Simulation summary

crystal; space group; method; result; observed
NiRhZn2; P4/mmm; DFT-r2SCAN; "distance to the convex hull 0.0 meV atom⁻¹; E_coh 3.63 eV per atom; D(E_F) 0.30 per eV per atom; unenhanced Sommerfeld coefficient γ 2.84 mJ/(mol K²); density 9.70 g/cm³"; -
In3 Ti4 Zn2; C2/m; DFT-r2SCAN; "distance to the convex hull 118 meV atom⁻¹; E_coh 3.37 eV per atom; D(E_F) 0.41 per eV per atom; unenhanced Sommerfeld coefficient γ 8.64 mJ/(mol K²); density 6.80 g/cm³"; -
CsYbSe2; P63/mmc; r2SCAN+rVV10; "distance to the convex hull 1 meV atom⁻¹; E_coh 3.92 eV per atom; D(E_F) 0.74 per eV per atom; unenhanced Sommerfeld coefficient γ 6.96 mJ/(mol K²); density 6.13 g/cm³; SOC-corrected formation energy -1.835 eV per atom"; -
Cu2 Ni1 P1 Se4; P1; DFT-r2SCAN; "distance to the convex hull 107 meV atom⁻¹; E_coh 3.40 eV per atom; D(E_F) 0.12 per eV per atom; unenhanced Sommerfeld coefficient γ 2.32 mJ/(mol K²); density 5.46 g/cm³"; -
Co1 Rh5; P4/mmm; DFT-r2SCAN; "distance to the convex hull 28 meV atom⁻¹; E_coh 5.30 eV per atom; D(E_F) 1.15 per eV per atom; unenhanced Sommerfeld coefficient γ 16.32 mJ/(mol K²); density 11.89 g/cm³"; -
HfTiAs; I4/mmm; DFT-r2SCAN; "distance to the convex hull 6 meV atom⁻¹; E_coh 5.63 eV per atom; D(E_F) 0.44 per eV per atom; unenhanced Sommerfeld coefficient γ 3.09 mJ/(mol K²); density 9.67 g/cm³; SOC-corrected formation energy -0.989 eV per atom"; -
Al3 Cu1 Rh2 Zr3; P-62m; DFT-r2SCAN; "distance to the convex hull 7 meV atom⁻¹; E_coh 5.51 eV per atom; D(E_F) 0.31 per eV per atom; unenhanced Sommerfeld coefficient γ 6.57 mJ/(mol K²); density 6.79 g/cm³"; -
Co1 Cr1 V6; Pm-3; DFT-r2SCAN; "distance to the convex hull 40 meV atom⁻¹; E_coh 4.57 eV per atom; D(E_F) 0.91 per eV per atom; unenhanced Sommerfeld coefficient γ 17.04 mJ/(mol K²); density 6.84 g/cm³"; -
Al2 Fe1 Ni9; P4/mmm; DFT-r2SCAN; "distance to the convex hull 0.0 meV atom⁻¹; E_coh 4.80 eV per atom; D(E_F) 0.45 per eV per atom; unenhanced Sommerfeld coefficient γ 12.8 mJ/(mol K²); density 8.08 g/cm³"; -
Ba5 Ga5 Ge1; P-6m2; DFT-r2SCAN; "distance to the convex hull 25 meV atom⁻¹; E_coh 3.12 eV per atom; D(E_F) 0.44 per eV per atom; unenhanced Sommerfeld coefficient γ 11.4 mJ/(mol K²); density 5.53 g/cm³"; -
Ca2 Cu1 Zn1; Amm2; DFT-r2SCAN; "distance to the convex hull 4 meV atom⁻¹; E_coh 2.56 eV per atom; D(E_F) 0.62 per eV per atom; unenhanced Sommerfeld coefficient γ 5.84 mJ/(mol K²); density 3.48 g/cm³"; -
As4 Ca1 Y2 Zr1; P2/m; DFT-r2SCAN; "distance to the convex hull 47 meV atom⁻¹; E_coh 5.00 eV per atom; D(E_F) 0.12 per eV per atom; unenhanced Sommerfeld coefficient γ 2.24 mJ/(mol K²); density 5.33 g/cm³"; -
Ni8 W1; I4/mmm; DFT-r2SCAN; "distance to the convex hull 19 meV atom⁻¹; E_coh 5.04 eV per atom; D(E_F) 1.01 per eV per atom; unenhanced Sommerfeld coefficient γ 21.51 mJ/(mol K²); density 11.01 g/cm³; SOC-corrected formation energy -0.013 eV per atom"; -
Mg5AgIn4; P4/mmm; DFT-r2SCAN; "distance to the convex hull 10 meV atom⁻¹; E_coh 2.24 eV per atom; D(E_F) 0.38 per eV per atom; unenhanced Sommerfeld coefficient γ 8.9 mJ/(mol K²); density 5.24 g/cm³"; -
Mn2NiAl; F-43m; DFT-r2SCAN; "distance to the convex hull 32 meV atom⁻¹; E_coh 3.99 eV per atom; D(E_F) 0.49 per eV per atom; unenhanced Sommerfeld coefficient γ 4.64 mJ/(mol K²); density 6.31 g/cm³"; -
Al5 Au3 Sr2; Ibam; DFT-r2SCAN; "distance to the convex hull 4 meV atom⁻¹; E_coh 3.80 eV per atom; D(E_F) 0.39 per eV per atom; unenhanced Sommerfeld coefficient γ 9.3 mJ/(mol K²); density 7.05 g/cm³; SOC-corrected formation energy -0.641 eV per atom"; -
Ca2 Cu1 Ge3 Ir4; P-4m2; DFT-r2SCAN; "distance to the convex hull 35 meV atom⁻¹; E_coh 5.42 eV per atom; D(E_F) 0.34 per eV per atom; unenhanced Sommerfeld coefficient γ 8.1 mJ/(mol K²); density 10.66 g/cm³; SOC-corrected formation energy -0.577 eV per atom"; -
ordered CsCd1.5Zn0.5F6; R-3m; DFT-r2SCAN; "distance to the convex hull 40 meV atom⁻¹; E_coh 3.27 eV per atom; D(E_F) 0.24 per eV per atom; unenhanced Sommerfeld coefficient γ 5.04 mJ/(mol K²); density 4.55 g/cm³"; -
Ru3 V1; P63/mmc; DFT-r2SCAN; "distance to the convex hull 71 meV atom⁻¹; E_coh 6.01 eV per atom; D(E_F) 1.25 per eV per atom; unenhanced Sommerfeld coefficient γ 11.80 mJ/(mol K²); density 10.94 g/cm³"; -
MgZr6O12; R-3; DFT-r2SCAN; "distance to the convex hull 66 meV atom⁻¹; E_coh 7.19 eV per atom; D(E_F) 0.20 per eV per atom; unenhanced Sommerfeld coefficient γ 8.7 mJ/(mol K²); density 5.68 g/cm³"; -
In1 Mn2 Zr2; Cmmm; DFT-r2SCAN; "distance to the convex hull 129 meV atom⁻¹; E_coh 4.19 eV per atom; D(E_F) 0.83 per eV per atom; unenhanced Sommerfeld coefficient γ 9.80 mJ/(mol K²); density 6.87 g/cm³"; -
C2 P1 Sn1 Ti4; P-6m2; DFT-r2SCAN; "distance to the convex hull 22 meV atom⁻¹; E_coh 6.05 eV per atom; D(E_F) 0.29 per eV per atom; unenhanced Sommerfeld coefficient γ 5.52 mJ/(mol K²); density 5.51 g/cm³; SOC-corrected formation energy -0.976 eV per atom"; -
Cu1 K1 S3 Sc1; P21/m; DFT-r2SCAN; "distance to the convex hull 48 meV atom⁻¹; E_coh 4.34 eV per atom; D(E_F) 0.56 per eV per atom; unenhanced Sommerfeld coefficient γ 7.92 mJ/(mol K²); density 2.97 g/cm³"; -
U2Pt2In; P4/mbm; DFT-r2SCAN; "distance to the convex hull 0.0 meV atom⁻¹; E_coh 5.74 eV per atom; D(E_F) 1.02 per eV per atom; unenhanced Sommerfeld coefficient γ 12.05 mJ/(mol K²); density 14.41 g/cm³; SOC-corrected formation energy -0.803 eV per atom"; Sommerfeld coefficient 850 mJ/(mol K²) (U3Si2 type)
Mo1 V5; C2/m; DFT-r2SCAN; "distance to the convex hull 3 meV atom⁻¹; E_coh 4.89 eV per atom; D(E_F) 1.11 per eV per atom; unenhanced Sommerfeld coefficient γ 15.72 mJ/(mol K²); density 7.04 g/cm³"; -
BaSn3Sb4; Pnma; r2SCAN+rVV10; "distance to the convex hull 0.0 meV atom⁻¹; E_coh 3.35 eV per atom; D(E_F) 0.03 per eV per atom; unenhanced Sommerfeld coefficient γ 0.56 mJ/(mol K²); density 6.03 g/cm³; SOC-corrected formation energy -0.373 eV per atom"; -
Ca2 Ge1 Pd6; P-3m1; DFT-r2SCAN; "distance to the convex hull 54 meV atom⁻¹; E_coh 4.27 eV per atom; D(E_F) 0.29 per eV per atom; unenhanced Sommerfeld coefficient γ 6.12 mJ/(mol K²); density 8.16 g/cm³"; -
Al9 Pt3 Y1; R32; DFT-r2SCAN; "distance to the convex hull 0.0 meV atom⁻¹; E_coh 5.00 eV per atom; D(E_F) 0.14 per eV per atom; unenhanced Sommerfeld coefficient γ 4.3 mJ/(mol K²); density 6.69 g/cm³; SOC-corrected formation energy -0.885 eV per atom"; -
Cu1 Sb2 Y6; P-62m; r2SCAN+rVV10; "distance to the convex hull 0.0 meV atom⁻¹; E_coh 4.69 eV per atom; D(E_F) 0.64 per eV per atom; unenhanced Sommerfeld coefficient γ 13.59 mJ/(mol K²); density 5.71 g/cm³; SOC-corrected formation energy -0.715 eV per atom"; -
Ag1 Mn1 Zn1; P4/nmm; DFT-r2SCAN; "distance to the convex hull 34 meV atom⁻¹; E_coh 2.56 eV per atom; D(E_F) 0.41 per eV per atom; unenhanced Sommerfeld coefficient γ 2.88 mJ/(mol K²); density 8.27 g/cm³"; -
Au1 Cu1 Zr6; Pm-3; DFT-r2SCAN; "distance to the convex hull 63 meV atom⁻¹; E_coh 5.36 eV per atom; D(E_F) 1.18 per eV per atom; unenhanced Sommerfeld coefficient γ 22.32 mJ/(mol K²); density 8.17 g/cm³; SOC-corrected formation energy -0.189 eV per atom"; -
Al1 Mn1 Pd6; P4/mmm; DFT-r2SCAN; "distance to the convex hull 27 meV atom⁻¹; E_coh 4.41 eV per atom; D(E_F) 0.80 per eV per atom; unenhanced Sommerfeld coefficient γ 15.12 mJ/(mol K²); density 10.2 g/cm³"; -